Within r²SCAN, scandium copper antimonide (Sc₃Cu₃Sb₄) (space group I4̄3d) is found to have a unit cell volume (Z = 4) of 799.6 Å³.